DFT results

ScZr<sub>2</sub>TaC<sub>4</sub> (P2/m, monoclinic) by DFT (r2SCAN) → ρλ along the worst axis 29.6 ×10⁻¹⁶ Ω m²
Na<sub>3</sub>YU<sub>2</sub>Se<sub>6</sub> (C2/m, monoclinic) by r²SCAN+rVV10 → Y-site V<sub>zz</sub> 0.56 ×10²¹ V/m², η<sub>Q</sub>(Y) 0.27
cubic cesium chloride (110) on an orthorhombic cesium lead bromide (010) substrate, lattice match 2 by r²SCAN+rVV10 → ideal work of separation 0.307 J m-2, shortest interfacial contact distance 2.91 angstrom, interface dipole potential step ΔV -1.29 eV
Na<sub>2</sub>NiF<sub>5</sub> (C2/c, monoclinic) by r²SCAN+U → hole effective mass at 3 degrees from the crystallographic c direction 7.9 m₀
Cu<sub>2</sub>ZnIn<sub>2</sub>S<sub>5</sub> (Cm, monoclinic), temperature: 300 K by DFT (r2SCAN) → Λ<sub>median</sub> of heat-carrying phonons 190 nm, median speed of heat-carrying phonons 2.5 km/s, median lifetime of the phonons responsible for heat conduction 74 ps
Ba<sub>2</sub>SbSe<sub>3</sub> (Immm, orthorhombic) by r²SCAN+rVV10 → volume per atom 32.5 A^3/atom
Mo<sub>5</sub>Ir (Cmmm, orthorhombic) by PET-OMat-S (machine-learned potential) → volume per atom 15.7 A^3/atom
Ti<sub>2</sub>TaSn (Cmcm, orthorhombic) by DFT (r2SCAN) → bulk modulus 144 GPa